{"compound": "LaAgZn2", "space_group": "Pnma", "method": "PET-OMAD-S (machine-learned potential)", "cell volume [Å³]": 320.7, "number of atoms in the cell": 16}
{"compound": "SnCSi2Se8", "space_group": "P3m1", "method": "GGA-PBEsol", "cell volume [Å³]": 584.4, "number of formula units Z": 1}
{"compound": "Ca2LaSc", "space_group": "P4mm", "method": "HISS", "cell volume [Å³]": 152.6, "number of atoms in the cell": 4}
{"compound": "NiCu3Al4", "space_group": "P4/mmm", "method": "PET-OMat-S (machine-learned potential)", "cell volume (8 atoms) [Å³]": 103.0, "volume per atom [Å³]": 12.87}
{"compound": "SrRuFeGe2", "space_group": "F222", "method": "GGA-PBEsol", "cell volume [Å³]": 360.5, "number of atoms in the cell": 20, "volume per atom [Å³]": 18.02}
{"compound": "GaAl4As5", "space_group": "I-4", "method": "GGA-PBEsol", "cell volume [Å³]": 456.2, "number of atoms in the cell": 20, "volume per atom [Å³]": 22.81}
{"compound": "TiPt2Se3Te3", "space_group": "P3m1", "method": "r2SCAN+D3(BJ)", "cell volume (9 atoms) [Å³]": 212.7}
{"compound": "Rb2PdC2", "space_group": "P-3m1", "method": "r²SCAN", "cell volume [Å³]": 132.3, "number of atoms in the cell": 5, "volume per atom [Å³]": 26.46}